HfTi2Ni3PdAs4 in Pm by r2SCAN → E_above_hull 33 meV atom⁻¹, cohesive energy 4.87 eV atom⁻¹, N(EF) 0.19 per eV per atom, bare Sommerfeld coefficient 4.8 mJ/(mol K²), density 8.39 g/cm³, formation energy with SOC -0.752 eV atom⁻¹
MgHf2Ir3 in P4/mmm by r2SCAN → E_above_hull 70 meV atom⁻¹, cohesive energy 6.85 eV atom⁻¹, N(EF) 0.36 per eV per atom, bare Sommerfeld coefficient 5.10 mJ/(mol K²), density 15.94 g/cm³, formation energy with SOC -0.879 eV atom⁻¹
Hf4NiN2 in Cmcm by r2SCAN → E_above_hull 0.0 meV atom⁻¹, cohesive energy 6.99 eV atom⁻¹, N(EF) 0.48 per eV per atom, bare Sommerfeld coefficient 7.98 mJ/(mol K²), density 13.17 g/cm³, formation energy with SOC -1.320 eV atom⁻¹
1T-TiSe2 by r²SCAN+rVV10 → E_above_hull 0.0 meV atom⁻¹, cohesive energy 4.74 eV atom⁻¹, N(EF) 0.18 per eV per atom, bare Sommerfeld coefficient 1.26 mJ/(mol K²), density 5.17 g/cm³; vs observed: cohesive energy = 4.49 eV per atom (heats of formation), density = 5.26 g/cm³ (hexagonal)
Ba7BiSb2O2 in I4/mmm by r²SCAN+rVV10 → E_above_hull 17 meV atom⁻¹, cohesive energy 4.23 eV atom⁻¹, N(EF) 0.38 per eV per atom, bare Sommerfeld coefficient 10.7 mJ/(mol K²), density 5.85 g/cm³, formation energy with SOC -1.778 eV atom⁻¹
La4Si7 in C2/m by r2SCAN → E_above_hull 21 meV atom⁻¹, cohesive energy 5.12 eV atom⁻¹, N(EF) 0.46 per eV per atom, bare Sommerfeld coefficient 12.0 mJ/(mol K²), density 4.87 g/cm³
LaEuH5 in I4_1md by r2SCAN → E_above_hull 0.0 meV atom⁻¹, cohesive energy 3.23 eV atom⁻¹, N(EF) 0.38 per eV per atom, bare Sommerfeld coefficient 6.30 mJ/(mol K²), density 5.65 g/cm³
U2As in P21/m by r2SCAN → E_above_hull 135 meV atom⁻¹, cohesive energy 5.27 eV atom⁻¹, N(EF) 1.04 per eV per atom, bare Sommerfeld coefficient 7.38 mJ/(mol K²), density 13.93 g/cm³, formation energy with SOC -0.640 eV atom⁻¹
Mg12Zn2In5 in C2/m by r2SCAN → E_above_hull 85 meV atom⁻¹, cohesive energy 1.91 eV atom⁻¹, N(EF) 0.36 per eV per atom, bare Sommerfeld coefficient 16.1 mJ/(mol K²), density 3.91 g/cm³
Ti2PdZn5 in I4/mmm by r2SCAN → E_above_hull 45 meV atom⁻¹, cohesive energy 2.93 eV atom⁻¹, N(EF) 0.34 per eV per atom, bare Sommerfeld coefficient 6.48 mJ/(mol K²), density 7.52 g/cm³
Zr5Ti5Sn6 in Amm2 by r2SCAN → E_above_hull 4 meV atom⁻¹, cohesive energy 5.02 eV atom⁻¹, N(EF) 0.60 per eV per atom, bare Sommerfeld coefficient 22.4 mJ/(mol K²), density 7.08 g/cm³, formation energy with SOC -0.556 eV atom⁻¹
Ta2VPd8 in C2/m by r2SCAN → E_above_hull 83 meV atom⁻¹, cohesive energy 5.21 eV atom⁻¹, N(EF) 0.62 per eV per atom, bare Sommerfeld coefficient 15.9 mJ/(mol K²), density 12.45 g/cm³, formation energy with SOC -0.352 eV atom⁻¹
W2Cr3B4 in P2_1/c by r2SCAN → E_above_hull 7 meV atom⁻¹, cohesive energy 6.07 eV atom⁻¹, N(EF) 0.55 per eV per atom, bare Sommerfeld coefficient 11.70 mJ/(mol K²), density 11 g/cm³, formation energy with SOC -0.378 eV atom⁻¹
ScPd2Zn2 in R-3m by r2SCAN → E_above_hull 49 meV atom⁻¹, cohesive energy 3.67 eV atom⁻¹, N(EF) 0.38 per eV per atom, bare Sommerfeld coefficient 4.45 mJ/(mol K²), density 8.31 g/cm³
NiRu5Ga6 in Immm by r2SCAN → E_above_hull 5 meV atom⁻¹, cohesive energy 4.79 eV atom⁻¹, N(EF) 0.49 per eV per atom, bare Sommerfeld coefficient 13.8 mJ/(mol K²), density 10.24 g/cm³
Ti3Fe4Si4 in Immm by r2SCAN → E_above_hull 77 meV atom⁻¹, cohesive energy 5.18 eV atom⁻¹, N(EF) 0.52 per eV per atom, bare Sommerfeld coefficient 13.5 mJ/(mol K²), density 5.43 g/cm³
CaMg7Al5 in Imm2 by r2SCAN → E_above_hull 24 meV atom⁻¹, cohesive energy 2.53 eV atom⁻¹, N(EF) 0.37 per eV per atom, bare Sommerfeld coefficient 11.4 mJ/(mol K²), density 2.11 g/cm³
TaNi12In3 in P4/mmm by r2SCAN → E_above_hull 35 meV atom⁻¹, cohesive energy 4.58 eV atom⁻¹, N(EF) 0.54 per eV per atom, bare Sommerfeld coefficient 20.5 mJ/(mol K²), density 10.25 g/cm³, formation energy with SOC -0.143 eV atom⁻¹
Mg5Au4In in P4/mmm by r2SCAN → E_above_hull 20 meV atom⁻¹, cohesive energy 2.98 eV atom⁻¹, N(EF) 0.27 per eV per atom, bare Sommerfeld coefficient 6.3 mJ/(mol K²), density 9.16 g/cm³, formation energy with SOC -0.526 eV atom⁻¹
Nb2BAs in P6_3/mmc by r2SCAN → E_above_hull 22 meV atom⁻¹, cohesive energy 6.28 eV atom⁻¹, N(EF) 0.29 per eV per atom, bare Sommerfeld coefficient 2.76 mJ/(mol K²), density 7.57 g/cm³
Ag3CrSe4 in P-43m by r²SCAN+rVV10 → E_above_hull 203 meV atom⁻¹, cohesive energy 3.15 eV atom⁻¹, N(EF) 0.52 per eV per atom, bare Sommerfeld coefficient 9.84 mJ/(mol K²), density 4.98 g/cm³
Ba8Pd3Au in R-3m by r²SCAN+rVV10 → E_above_hull 3 meV atom⁻¹, cohesive energy 3.35 eV atom⁻¹, N(EF) 0.62 per eV per atom, bare Sommerfeld coefficient 17.5 mJ/(mol K²), density 4.98 g/cm³, formation energy with SOC -0.437 eV atom⁻¹
SrPt2Zn in R-3m by r2SCAN → E_above_hull 0.0 meV atom⁻¹, cohesive energy 4.52 eV atom⁻¹, N(EF) 0.33 per eV per atom, bare Sommerfeld coefficient 3.08 mJ/(mol K²), density 11.88 g/cm³, formation energy with SOC -0.828 eV atom⁻¹
YIrIn2 in Cmcm by r2SCAN → E_above_hull 0.0 meV atom⁻¹, cohesive energy 4.68 eV atom⁻¹, N(EF) 0.56 per eV per atom, bare Sommerfeld coefficient 5.28 mJ/(mol K²), density 9.71 g/cm³, formation energy with SOC -0.669 eV atom⁻¹